Calculated properties

compound & space group & case & theory & remark & result & experiment \\
\hline
InSb-IV & Cmcm & - & r2SCAN+rVV10, from the Fermi surface & - & mean plasma frequency 6.04 eV & - \\
tetragonal Fe$_2$B(001)/monoclinic HfZrO$_4$(001) [ferroelectric hafnia (100)] & - & - & r2SCAN+rVV10 & this method failed a lab check: work of separation & work of separation 1.55 J/m² & - \\
monoclinic C$_{14}$H$_{16}$Ag$_2$F$_6$N$_6$O$_8$S$_2$ & C2/m & - & r2SCAN+rVV10 & - & volume 10.8 Å³/atom & - \\
YHSe & P-6m2 & at 300 K & DFT-r2SCAN & - & lattice thermal conductivity 27 W/(m K); isotopically pure lattice thermal conductivity 33 W/(m K); lattice thermal conductivity in 100 nm grains 16 W/(m K); lattice thermal diffusivity 15 mm²/s; isochoric heat capacity 1.75 MJ/(m³ K); heat capacity weighted anharmonic linewidth percent of frequency 0.24 & - \\
cubic Al$_3$GaAs$_4$ & P$\bar{4}$3m & - & DFT-HSE06 & - & computed least direct gap 2.07 eV; computed band gap with spin-orbit coupling 1.78 eV; density 4.08 g/cm³; energy above competing phases 3 meV/atom & Ga0.25Al0.75As (alloy, F-43m): smallest direct gap 2.42 eV (300 K, Schottky barrier photoresponse), band gap 2.0 eV (300 K, indirect, Schottky barrier photoresponse) \\
HfPtPd2Te8 & P3m1 & neutral Te interstitial, 36-atom cell & r2SCAN+SOC & - & density of states within about 0.4 eV of the Fermi level 0.391 states/eV per atom & - \\
trigonal AuScS$_2$ & P3m1 & - & r2SCAN+D3(BJ)-ATM & - & electron effective mass 0.81 m_e & - \\
hexagonal Zn$_2$Pt$_3$Hf$_3$ & P6$_3$/mcm & - & DFT-r2SCAN & - & mean Bader charge (Hf) 1.63 e; mean Bader charge (Pt) -1.87 e; mean Bader charge (Zn) 0.36 e & - \\
monoclinic TaHf$_2$Se$_6$ & C2/m & - & rev-vdW-DF2 & - & volume 24.3 Å³/atom & - \\
Cs3Sb2I9 & P-3m1 & on the r2SCAN+rVV10 structure & PBE0 & - & computed band gap 2.43 eV & band gap 2.05 eV (layered perovskite) \\
monoclinic Y$_2$SrSe$_4$ & P2/m & - & DFT-r2SCAN & - & formation energy -2.26 eV/atom & - \\
monoclinic NdLiS$_2$ & P2$_1$/c & neutral sulfur monovacancy & r2SCAN+rVV10 & 4f moments left out & change of the net moment by a vacancy 0.00 μB & - \\
cubic Fe$_4$WSc & F$\bar{4}$3m & - & DFT-r2SCAN & - & unscreened plasma energy of free electrons 3.26 eV; lowest plasmon 16.92 eV; plasmonic quality −ε1/ε2 at 633 nm 0.01; sunlight absorbed by an opaque piece 40 %; daylight through a 10 nm film 14 %; mean interband ε2 from 800 to 2500 nm 33 & - \\
triclinic BaAsSe$_2$F & P$\bar{1}$ & - & r2SCAN+rVV10 & - & elastic constant (C45) -1.9 GPa; elastic constant (C46) 2.0 GPa; elastic constant (C56) -0.9 GPa & - \\
B2 CdGd & - & - & DFT-r2SCAN & - & magnetisation 1.73 T; spin polarisation at Fermi level 0.0 % & - \\
triclinic V$_4$MnCu$_3$O$_{14}$ & P1 & - & r2SCAN+U & - & nearest neighbours (V–O) 1.65 Å; nearest neighbours (Cu–O) 1.91 Å; nearest neighbours (Mn–O) 2.03 Å & - \\
CaF2-type NiSi$_2$(110)/tetragonal WO$_3$(001) & - & - & r2SCAN+rVV10 & - & shortest distance across 1.62 Å; interface dipole -1.21 eV & - \\
monoclinic Ru$_2$Er$_5$O$_{12}$ & C2/m & - & r2SCAN shifted to the HSE06 gap & 4f levels left out & computed onset above band gap 0.14 eV; onset of direct absorption at 10 per μm 2.58 eV; direct absorption at 589 nm 0.00 per μm; efficiency of an ideal solar cell 0.5 μm thick by direct absorption 13.1 % & - \\
Mg14Ti7O12N9 & P3m1 & - & DFT-r2SCAN & - & density 4.16 g/cm³; energy above competing phases 5 meV/atom; cohesive energy 5.65 eV/atom; states at Fermi level 0.14 per eV per atom & - \\
orthorhombic FeMn$_4$Ge & Cmmm & - & DFT-r2SCAN & - & shear modulus 58.6 GPa; Young's modulus 148 GPa; Poisson ratio 0.26; density 7.22 g/cm³; hydrostatic bulk modulus 104 GPa; universal anisotropy index 4.4 & - \\
tetragonal BiF$_5$ & I4/m & - & r2SCAN+rVV10 & - & bulk modulus 31 GPa & - \\
ZrMnP2S & P21/m & - & r2SCAN+rVV10 & - & density 5.00 g/cm³; energy above competing phases 52 meV/atom; cohesive energy 5.01 eV/atom; states at Fermi level 0.24 per eV per atom & - \\
face-centered cubic Pd(100)/orthorhombic LaLuO$_3$(100) & - & - & r2SCAN+rVV10 & this method failed a lab check: work of separation & work of separation 1.69 J/m² & - \\
orthorhombic ScSi(010) on a rhombohedral Ga$_2$O$_3$(10$\bar{1}$1) substrate & - & - & r2SCAN+rVV10 with HSE06 band edges & this method failed a lab check: a barrier's change between two metals on one substrate & electron barrier 0.41 eV; hole barrier 4.22 eV & - \\